First-principles data

Q: What does DFT-r2SCAN give for intermetallic ZrTiGa (P6₃/mmc)?
A: The energy above the hull (EAH) is 70 meV per atom, the cohesive energy per atom is 4.87 eV per atom, the density of states at the Fermi level is 0.85 per eV per atom, the unrenormalized Sommerfeld coefficient γ_0 is 6.03 mJ/(mol K²) and the theoretical density is 6.44 g/cm^3.

Q: What does DFT-r2SCAN give for Sr2Rh4CuSb3 (P-4m2)?
A: The energy above the hull (EAH) is 0.0 meV per atom, the cohesive energy per atom is 4.36 eV per atom, the density of states at the Fermi level is 0.62 per eV per atom, the unrenormalized Sommerfeld coefficient γ_0 is 14.5 mJ/(mol K²), the theoretical density is 8.07 g/cm^3 and the E_form (SOC) is -0.667 eV per atom.